Computed values

## Ag3SiF7 [Cm], electron transport
HSE06 + spin-orbit coupling results
Seebeck coefficient S at T = 300 K and doping concentration 1e+18 cm⁻³: -430 μV K⁻¹
Seebeck coefficient S at T = 300 K and doping concentration 1e+19 cm⁻³: -238 μV K⁻¹
Seebeck coefficient S at T = 300 K and doping concentration 1e+20 cm⁻³: -82 μV K⁻¹

## Pb2PdCl6 [P2_1/c], electron transport
r2SCAN + spin-orbit coupling results
remark: The undoped crystal's own electrons and holes change the coefficient by 10 μV/K or more up to 10¹⁸ per cm³ at 900 K, and the second set's often at heavier doping and lower temperature too. Those values hang on the gap, and on giving electrons and holes the same relaxation time. r2SCAN usually makes a gap too narrow. HSE06 gives these bands a gap of 2.83 eV; The electrons are so heavy that they may hop rather than move in bands, which the calculation assumes
Seebeck coefficient S at T = 300 K and doping concentration 1e+18 cm⁻³: -741 μV K⁻¹
Seebeck coefficient S at T = 300 K and doping concentration 1e+19 cm⁻³: -542 μV K⁻¹
Seebeck coefficient S at T = 300 K and doping concentration 1e+20 cm⁻³: -344 μV K⁻¹
Seebeck coefficient S at T = 300 K and doping concentration 1e+21 cm⁻³: -148 μV K⁻¹

## NaBr·2H2O [P21/c], holes
r2SCAN + spin-orbit coupling results
remark: The holes are so heavy that they may hop rather than move in bands, which the calculation assumes
Seebeck coefficient S at T = 300 K and doping concentration 1e+18 cm⁻³: 744 μV K⁻¹
Seebeck coefficient S at T = 300 K and doping concentration 1e+19 cm⁻³: 546 μV K⁻¹
Seebeck coefficient S at T = 300 K and doping concentration 1e+20 cm⁻³: 348 μV K⁻¹
Seebeck coefficient S at T = 300 K and doping concentration 1e+21 cm⁻³: 150 μV K⁻¹

## LiBrO4·3H2O [P6_3mc], mobile holes (h⁺)
HSE06 + spin-orbit coupling results
Seebeck coefficient S at T = 300 K and doping concentration 1e+18 cm⁻³: 730 μV K⁻¹
Seebeck coefficient S at T = 300 K and doping concentration 1e+19 cm⁻³: 532 μV K⁻¹
Seebeck coefficient S at T = 300 K and doping concentration 1e+20 cm⁻³: 333 μV K⁻¹
Seebeck coefficient S at T = 300 K and doping concentration 1e+21 cm⁻³: 131 μV K⁻¹